First-principles data

NdAsO4 [P21/c] by r2SCAN (remark: 4f levels left out) → gap slope with pressure 37.7 meV/GPa, calculated gap slope with log volume -4.35 eV, calculated least direct gap slope with log volume -5.06 eV, hydrostatic bulk modulus 115 GPa
potassium platinum telluride (K₂PtTe₂) [Immm, no. 71] by r2SCAN+rVV10 → gap slope with pressure 4.9 meV/GPa, calculated gap slope with log volume -0.13 eV, calculated least direct gap slope with log volume -0.73 eV, hydrostatic bulk modulus 26.7 GPa
Ba2Co(PO4)2 [P21/c] by r2SCAN+U → gap slope with pressure -3.0 meV/GPa, calculated gap slope with log volume 0.23 eV, calculated least direct gap slope with log volume 0.23 eV, log moment slope with log volume 0.00, hydrostatic bulk modulus 76.3 GPa
Ba₂SbI [R3̄m, no. 166] by r2SCAN+rVV10 → gap slope with pressure -119 meV/GPa, calculated gap slope with log volume 2.76 eV, calculated least direct gap slope with log volume 2.65 eV, hydrostatic bulk modulus 23.2 GPa